DFT results

Bi2Rh2O7 pyrochlore, gap: HSE06, wavelength: 248, period: 100, width: 30, height: 150 by an index that was given by hand (remark: with an index that was given by hand) -> WGP extinction ratio at 248 nm 65.6 dB, optical transmission through the wire-grid polarizer (WGP) at 248 nm 41 %, real part of the film's complex refractive index at 248 nm 2.77, extinction coefficient κ of the film at a wavelength of 248 nm 1.61
orthorhombic SrIrAs2 in Cmcm by Meep, on r2SCAN -> WGP extinction ratio at 248 nm 31.0 dB, optical transmission through the wire-grid polarizer (WGP) at 248 nm 44 %
Sn4SbTe7 in P-3m1 by Meep, on r2SCAN+rVV10 -> WGP extinction ratio at 248 nm 17.0 dB, optical transmission through the wire-grid polarizer (WGP) at 248 nm 44 %